First-principles data

We ran r2SCAN meta-GGA on Sr3Sc2Cu2O5Se2 [I4/mmm] and found that its unit cell volume is 448.5 Å³ and its number of atoms in the cell is 28.

When the Zr-Fe-Co-Zn compound Zr₆Fe₁₄Co₈Zn [R3m, rhombohedral] is calculated with r2SCAN meta-GGA, the unit cell volume (hexagonal axes, 87 atoms) is 1197 Å³.

When AlGa₂In₂As₄P [Cm, monoclinic] is calculated with SevenNet-l3i5 (machine-learned potential), the unit cell volume (20 atoms) is 505.3 Å³.

We ran MACE-MPA-0 (machine-learned potential) on YBC [P-6m2] and found that its unit cell volume is 31.49 Å³ and its number of atoms in the cell is 3.

When SiSSe [C2/m, monoclinic] is calculated with r2SCAN+rVV10, the unit cell volume is 314.1 Å³, the number of atoms in the cell is 12 and the volume per atom is 26.18 Å³.

We ran DFT (PBEsol) on Nb3Te4 [P63/m] and found that its unit cell volume is 351.0 Å³, its number of atoms in the cell is 14 and its volume per atom is 25.07 Å³.

We ran r2SCAN meta-GGA on Sr2RuO4 [I41/acd] and found that its unit cell volume (Z = 8) is 768.9 Å³.

When the Sc-Zr-Ru-Co compound ScZrRuCo [F4̄3m, cubic] is calculated with r2SCAN meta-GGA (remark: doubtful: a missing or small moment may come from starting with too little spin, or none), the unit cell volume (Z = 4) is 258.8 Å³.